Computed values

crystal, symmetry, system, theory, result
rhombohedral Ir₂Se₃, R3̄c, valence-band holes, HSE06+SOC, S at carrier concentration 1e+18 cm⁻³ and T = 600 K 536 μV/K; S at carrier concentration 1e+19 cm⁻³ and T = 600 K 346 μV/K; S at carrier concentration 1e+20 cm⁻³ and T = 600 K 207 μV/K; S at carrier concentration 1e+21 cm⁻³ and T = 600 K 107 μV/K
triclinic Pb₃AlF₉·H₂O, P1̄, -, DFT (r2SCAN), stiffness matrix element C45 -4.8 GPa; stiffness matrix element C46 2.1 GPa; stiffness matrix element C56 3.1 GPa